DFT results

MnSn2 [I4/mcm]
functional: PBEsol+DMFT at 600 K with a fixed double counting, paramagnetic
DMFT gap in the paramagnetic phase: 0.0 eV
largest single-axis instantaneous local moment from dynamical mean-field theory: 3.22 Bohr magnetons
largest long-lived local moment along one axis in paramagnetic DMFT: 2.90 Bohr magnetons

Si2CN4 [Aea2], +2.25% shear strain between [001] and [100]
functional: r2SCAN
lowest ω_opt(Γ) (< 0 if imaginary): 99.10 cm⁻¹
mean high-frequency relative permittivity: 3.344
isotropically averaged refractive index n(λ → ∞): 1.829

Sc2Rh5P2 [P4/mmm, no. 123]
functional: r2SCAN
ħω_p: 3.49 eV
root-mean-square Fermi velocity: 4.19 ×10⁵ m/s
product of electrical resistivity ρ and carrier mean free path λ: 18.3 ×10⁻¹⁶ Ω m²
minimum plasma energy ħω_p: 3.31 eV
maximum Drude plasma frequency: 3.57 eV
ρλ product along the best axis: 17.0 ×10⁻¹⁶ Ω m²

Ca2ScMoO6 [C2/m, no. 12]
functional: HISS
largest local magnetic moment (spin contribution): 0.623 Bohr magnetons

Ta3Al [Cmcm], (010) surface, 4.7 Å film
functional: HSE06
E_vac − EF: 4.6 eV

Al2SSe2 [I4_1md, no. 109], uniaxially strained by -1.2% along [110]
functional: PBE0
calculated Eg^dir: 4.273 eV

Zr2PdPt [Amm2, no. 38]
functional: r2SCAN
electric field gradient Vzz at Pd: 10.4 ×10²¹ V/m²
EFG asymmetry (Pd): 0.56
Pd quadrupolar coupling constant CQ (absolute value): 166 MHz
max. NQR freq. (Pd): 47.2 MHz

C12H15N5O8 [P-1, no. 2]
functional: r2SCAN+SOC
spin-splitting energy ΔE (VB): 0.00 meV
k-linear spin-splitting coefficient of the valence band: 0.00 eV Å
CB spin splitting: 0.00 meV
SOC-induced spin-splitting parameter α (conduction band): 0.00 eV Å

Sc2Pd2Ag [P4/mbm]
functional: HSE06
DOS near EF (about ±0.4 eV): 0.573 states/eV per atom

TiTc2Al [Fm-3m, no. 225]
functional: r2SCAN
density: 7.83 g/cm3
E_compound − E_competing phases: 113 meV atom⁻¹
cohesive energy Ec: 5.61 eV per atom
DOS at the Fermi level: 1.19 per eV per atom

BaCa3Rh [Imm2, no. 44]
functional: r2SCAN
electric field gradient Vzz at Ba: 6.78 ×10²¹ V/m²
EFG asymmetry (Ba): 0.40
Ba quadrupolar coupling constant CQ (absolute value): 38.7 MHz
max. NQR freq. (Ba): 19.9 MHz

Ti3AlN(111) on a ScAlN2(100) [wurtzite (11-20)] substrate
functional: r2SCAN+rVV10 with HSE06 band edges
remark: this method failed a lab check: a barrier's change between two metals on one substrate
ΦBn: 1.25 eV
ΦBp: 2.96 eV

Li3PaSn2Te6 [C2/m, no. 12]
functional: r2SCAN+rVV10 shifted to the HSE06 gap
calculated blueshift of the absorption onset from the bandgap: 0.41 eV
threshold energy for direct absorption of 10 per micrometer: 1.76 eV
absorption coefficient at 589 nm from direct transitions: 14 per μm
η_max of an ideal 0.5 μm thick solar cell (direct transitions only): 22.1 %

C14H20CuN10O8 [P-1, no. 2]
functional: r2SCAN+rVV10
conduction-band density-of-states effective mass: 15 m₀
effective DOS Nc (T = 300 K): 1.4e+21 per cm³
separation between the lowest conduction band and the next one of the same spin: 1.87 eV
ΔE from CBM to opposite-spin CBM: 1.87 eV
effective mass of a hole (m*h): 13 m₀
density-of-states mass md* for holes: 7.4 m₀

BaFe(AsO4)2 [C2]
functional: r2SCAN+U
remark: has imaginary modes; without LO-TO splitting
maximum zone-center phonon frequency (no LO-TO splitting): 872 cm⁻¹

β-trimagnesium diarsenide
functional: r2SCAN
bulk modulus: 59 GPa

Sr3Mn2O6 [I4/mmm, no. 139]
functional: r2SCAN
mean-field critical temperature: 297 K
θCW: -332 K
width of the magnon spectrum: 41 meV

PrOI (praseodymium oxide iodide) [P4/nmm, no. 129], temp. 600 K
functional: r2SCAN+rVV10
median heat-carrier speed in the most thermally conductive direction: 1.8 km s⁻¹
median lifetime of phonons carrying heat along the best-conducting direction: 5.9 ps

Co4NiRh [P-6, no. 174], double counting: fixed, bands: r2scan, kelvin: 600
functional: r2SCAN+DMFT at 600 K with a fixed double counting, paramagnetic
DMFT gap in the paramagnetic phase: 0.0 eV
largest long-lived local moment along one axis in paramagnetic DMFT: 0.70 Bohr magnetons
largest single-axis instantaneous local moment from dynamical mean-field theory: 1.60 Bohr magnetons

KSbBr6 [P4_2/m, no. 84], 121Sb nuclear gamma resonance (NGR) spectrum
functional: r2SCAN+rVV10
δ(Sb) relative to InSb: 2.64 mm/s
quadrupolar coupling constant at the Sb nucleus: -1.07 mm/s
electric field gradient Vzz at Sb: 2.44 ×10²¹ V/m²
EFG asymmetry (Sb): 0.06

Sc5Zn2Sb [I4/mcm, no. 140]
functional: Meep, on r2SCAN
wire-grid extinction ratio (ER) at λ = 365 nm: 22.9 dB
transmission of the wire grid at 365 nm: 65 %

SiO2 (silicon(IV) oxide) [Cc, no. 9], sheared by +1.5% between the [010] and [001] axes
functional: HSE06+BSE
lowest direct exciton binding energy: 1.370 eV
n(589 nm) with excitonic effects: 1.535
experiment: unstrained SiO2 (tridymite, Cc): refractive index 1.47 (at 589 nm, average over directions); unstrained SiO2 (α-quartz, P3121): exciton binding energy 0.6 eV (single crystal, approximate, absorption edge minus first exciton peak)

CrZrTiO6 [P4_2nm, no. 102]
functional: r2SCAN+U
hole effective mass mh* in the (001) plane: 2.1 m₀
c-axis hole effective mass: 3.3 m₀

zinc blende gallium monoarsenide, As vacancy next to antisite Ga on the As sublattice
functional: r2SCAN
remark: Ga_As–v_As(-3) can rearrange into a lower defect; Ga_As–v_As can rearrange into a lower defect; v_As can rearrange into a lower defect
binding energy of the complex (positive = bound) for (Ga_As-V_As)[3-] formed from Ga_As[2-] + V_As[-]: 0.03 eV

In2SnTe [I-42d, no. 122]
functional: r2SCAN+SOC
remark: The undoped crystal's own electrons and holes change the coefficient by 10 μV/K or more up to 10¹⁹ per cm³ at 300 K, up to 10¹⁹ at 600 K and up to 10²⁰ at 900 K, and the second set's often at heavier doping and lower temperature too. Those values, of which some even have their sign reversed, hang on the gap, and on giving electrons and holes the same relaxation time. r2SCAN usually makes a gap too narrow. HSE06 gives these bands a gap of 0.19 eV
thermoelectric power of the undoped crystal at room temperature with density-of-states scattering: -22 uV/K
thermoelectric power of the undoped crystal at 600 K with density-of-states scattering: -9 uV/K
thermoelectric power of the undoped crystal at 900 K with density-of-states scattering: -10 uV/K

Zr2Pd2InSb [I-42d, no. 122]
functional: r2SCAN
highest longitudinal-optic (LO) polar mode frequency: 212 cm⁻¹

Ti3TlN [Pm-3m], (310) surface
functional: r2SCAN
E_vac − EF: 3.8 eV

HgCo(SeCN)4 (cobalt mercury tetraselenocyanate) [I-4, no. 82]
functional: HSE06
calculated smallest valence-to-conduction band separation at the same k-point: 3.37 eV
bandgap calculated with spin–orbit coupling (SOC): 3.13 eV

B2H6 (boroethane) [P2_1/c, no. 14]
functional: r2SCAN+rVV10
remark: without LO-TO splitting
maximum zone-center phonon frequency (no LO-TO splitting): 2689 cm⁻¹

amorphous Si88P12 oxide
functional: r2SCAN+rVV10
remark: a learned potential made the glass
harmonic cV at 100 K: 0.261 J/(g K)
harmonic cV at 150 K: 0.410 J/(g K)
harmonic cV at 200 K: 0.535 J/(g K)
harmonic cV at 250 K: 0.641 J/(g K)
harmonic cV at room temperature: 0.731 J/(g K)
harmonic cV at 400 K: 0.870 J/(g K)

Ca4AuAg2 [R-3m, no. 166], neutral C interstitial, 28 atoms per supercell, pure elements as reference
functional: PET-OMat-S (machine-learned potential)
formation energy E_f: 2.3 eV

Sc3GeN [Pm-3m]
functional: r2SCAN+SOC
DOS near EF (about ±0.2 eV): 0.562 states/eV per atom